{"formula": "Y5Sr2As4", "sg": "P-3m1", "xc": "r²SCAN", "unit cell volume (11 atoms) [Å³]": 345.5}
{"formula": "AlAu2O2", "sg": "R-3m", "xc": "r²SCAN", "unit cell volume (hexagonal axes, Z = 3) [Å³]": 187.9}
{"formula": "Ni2LiNaI2O12", "sg": "P2", "xc": "r2SCAN+U+rVV10", "unit cell volume [Å³]": 202.7, "number of formula units Z": 1}
{"formula": "ZrCu2S3", "sg": "C2/m", "xc": "PBEsol", "cell volume V (Z = 4) [Å³]": 433.2}
{"formula": "CdMgSe2", "sg": "Pmn2_1", "xc": "PET-OMAD-S (machine-learned potential)", "volume of the conventional unit cell [Å³]": 199.6, "number of formula units Z": 2}
{"formula": "In9CsAs8Te2", "sg": "I-4m2", "xc": "r²SCAN", "unit cell volume [Å³]": 1232, "number of atoms in the cell": 40}
{"formula": "BaSrZrNbO6", "sg": "F-43m", "xc": "PET-OMat-S (machine-learned potential)", "unit-cell volume [Å³]": 578.4, "number of atoms in the cell": 40, "volume per atom [Å³]": 14.46}
{"formula": "double perovskite tricalcium tungstate", "xc": "SCAN", "conventional cell volume [Å³]": 254.8, "number of formula units Z": 2}
{"formula": "Ba2MnMoO6", "sg": "I4/mmm", "xc": "MACE-MPA-0 (machine-learned potential)", "remark": "not the ground state", "conventional cell volume (Z = 2) [Å³]": 289.3}
{"formula": "NiSnSb", "sg": "Pmn21", "xc": "r²SCAN", "cell volume (Z = 2) [Å³]": 124.7}
{"formula": "Hg2Pb2SeTe3", "sg": "Cm", "xc": "PBE", "unit cell volume [Å³]": 578.1, "number of formula units Z": 2}
{"formula": "InPt4Ni3", "sg": "Pmmm", "xc": "r²SCAN", "conventional cell volume (8 atoms) [Å³]": 113.5}
{"formula": "MoTi3Si4", "sg": "Pm", "xc": "PBEsol", "volume of the unit cell (Z = 1) [Å³]": 114.7}
{"formula": "Ga2Ru4ScHf5", "sg": "I4/mmm", "xc": "OFR2", "conventional cell volume [Å³]": 405.6, "number of atoms in the cell": 24}
{"formula": "Hg3S2Se", "sg": "P-4m2", "xc": "r²SCAN", "cell volume (12 atoms) [Å³]": 326.1}
{"formula": "CrSmS3", "sg": "Pnma", "xc": "PBE", "volume of the unit cell [Å³]": 372.2, "number of formula units Z": 4}
{"formula": "GeSi2", "sg": "Cm", "xc": "PBE", "conventional cell volume [Å³]": 558.1, "number of formula units Z": 8, "volume per atom [Å³]": 23.25}
{"formula": "AgIn7", "sg": "P-6m2", "xc": "PET-OMat-S (machine-learned potential)", "unit-cell volume [Å³]": 210.7, "number of formula units Z": 1}
{"formula": "Fe2Ir4GaAl", "sg": "P4/mmm", "xc": "r2SCAN-L", "cell volume V [Å³]": 110.2, "number of formula units Z": 1}
{"formula": "ScTlCs2Cl6", "sg": "P4/mmm", "xc": "r²SCAN", "cell volume V (Z = 1) [Å³]": 336.5}
{"formula": "CdZnAgTi", "sg": "P4mm", "xc": "PET-OMAD-S (machine-learned potential)", "cell volume V (Z = 1) [Å³]": 65.82, "volume per atom [Å³]": 16.46}
{"formula": "CdAg2GeS2Se2", "sg": "Fmm2", "xc": "PBEsol", "cell volume V (32 atoms) [Å³]": 765.3}
{"formula": "Nd3Cu4Si4", "sg": "Immm", "xc": "r²SCAN", "unit cell volume (22 atoms) [Å³]": 406.1, "volume per atom [Å³]": 18.46}
{"formula": "TlLiNa", "sg": "P-3m1", "xc": "r²SCAN", "unit cell volume (6 atoms) [Å³]": 142.4}